DFT results

YGa4BN6 (P3m1) by r2SCAN -> cell volume 138.1 Å³, number of atoms in the cell 12, volume per atom 11.50 Å³
CaAlCrO4 (No. 11) by r2SCAN -> cell volume (Z = 2) 151.6 Å³, volume per atom 10.83 Å³
AcPtBi (P63mc) by r2SCAN -> cell volume 172.3 Å³, number of formula units Z 2
half-Heusler TiCoSn by LDA -> cell volume (Z = 4) 196.4 Å³
BaLaZn2Si2 (No. 164) by AM05 -> cell volume (Z = 1) 142.6 Å³, volume per atom 23.76 Å³
In2GaAlN4 (I-4) by PBEsol -> cell volume 207.3 Å³, number of formula units Z 2
Mg4NiRh (No. 65) by r²SCAN-L -> cell volume (12 atoms) 199.3 Å³
LuZrSbO6 (No. 149) by PBEsol -> cell volume 115.9 Å³, number of atoms in the cell 9
Be5Cu (No. 216) by LDA -> cell volume (Z = 4) 195.4 Å³, volume per atom 8.141 Å³
CaSn3S4 (No. 65) by r2SCAN -> cell volume (Z = 2) 390.7 Å³
Bi2FeAlO6 (No. 148) by LDA+U -> cell volume (hexagonal axes) 334.6 Å³, number of atoms in the cell 30
V2RhPt (No. 123) by PBEsol -> cell volume (Z = 1) 53.94 Å³
EuPdAs (No. 194) by r2SCAN -> cell volume 132.9 Å³, number of formula units Z 2
Ag2ZnGeS4 (No. 7) by r2SCAN -> cell volume 344.6 Å³, number of atoms in the cell 16
NbMo2Al6 (No. 21) by r2SCAN -> cell volume 282.1 Å³, number of atoms in the cell 18
SnPbBe2SeTe3 (No. 6) by r²SCAN50+SOC -> cell volume (8 atoms) 223.5 Å³
CsCu2I3 (No. 63) by PBEsol -> cell volume 802.3 Å³, number of formula units Z 4
Re5Fe3 (No. 65) by MACE-MPA-0 (machine-learned potential) -> cell volume 214.0 Å³, number of atoms in the cell 16
TaW3Si8 (No. 65) by PBEsol -> cell volume 327.7 Å³, number of formula units Z 2, volume per atom 13.65 Å³
YScNb2O8 (I-4) by PBEsol -> cell volume (24 atoms) 274.2 Å³
TaW3 (No. 225) by r2SCAN -> cell volume 260.8 Å³, number of formula units Z 4, volume per atom 16.30 Å³
ZnSnO3 (C2/m) by PBEsol -> cell volume 255.6 Å³, number of atoms in the cell 20
Pb2Sn2HgS5 (No. 8) by PBEsol -> cell volume 490.7 Å³, number of atoms in the cell 20, volume per atom 24.53 Å³
AuAgIn4 (No. 123) by HSE06 -> cell volume (6 atoms) 144.9 Å³, volume per atom 24.16 Å³